Computed values

AgIn2LiS4 (space group #82) | r2SCAN | lowest zone-center optical phonon frequency (negative if imaginary): 52.21 1/cm | average ε_∞: 5.411 | orientationally averaged refractive index in the long-wavelength limit: 2.326